Simulation summary

formula & space group & functional & result \\
\hline
BaLa$_3$SbSi$_3$O$_{13}$(010) surface & P2$_1$ & DFT (r2SCAN) & surface energy per unit area 0.75 J/m^2 \\
K$_3$FeIn$_2$O$_6$ & C2/m & r²SCAN+U shifted to the HSE06 gap & refractive index at 589 nm normal to the ab plane 1.88; refractive index at 589 nm in a direction 12° from the b axis 2.00; index of refraction at 589 nm along a principal axis tilted 12° from a 2.00 \\
Y$_2$CoNi$_4$Ge$_3$ & P$\bar{4}$m2 & DFT (PBEsol) & theoretical energy gap 0.00 eV \\
orthorhombic SrCO$_3$(001)/hexagonal MoTe$_2$(0001) junction & - & r²SCAN+rVV10 with HSE06 band edges & ΔE$_v$ (SrCO$_3$ relative to MoTe$_2$) -1.46 eV; ΔE$_c$ (SrCO$_3$ relative to MoTe$_2$) 3.73 eV \\